First-principles data

We ran DFT (r2SCAN) on UCo6Ge6 [P6/mmm] and found that its interband ε2 (0.5 eV) is 44, its interband ε2 (0.75 eV) is 35, its interband ε2 (1 eV) is 34, its interband ε2 (1.25 eV) is 28, its interband ε2 (1.5 eV) is 25 and its interband ε2 (2 eV) is 17. When Ca2Ag12Al5 [R-3m] is calculated with DFT (r2SCAN), the interband ε2 (0.5 eV) is 92, the interband ε2 (0.75 eV) is 90, the interband ε2 (1 eV) is 70, the interband ε2 (1.25 eV) is 43, the interband ε2 (1.5 eV) is 28 and the interband ε2 (2 eV) is 12.